DFT results

Within DFT (PBEsol), Co$_4$PtPdFe$_4$Mn$_2$ (C2/m, no. 12) (remark: another spin order may be lower) is found to have a net magnetic moment of 25.97 μB/formula unit.
Within DFT (r2SCAN), MoTi$_7$N$_8$ (R$\bar{3}$m, no. 166) is found to have a net magnetic moment of 0.00 μB/formula unit.
Ni$_5$Co$_3$ (Cmmm, no. 65) was studied in DFT (r2SCAN), where its net magnetic moment equals 9.31 μB/formula unit.
HfNiTe$_4$ (Pmn2$_1$, no. 31) was studied in r2SCAN+rVV10, where its net magnetic moment equals 0.00 μB/formula unit.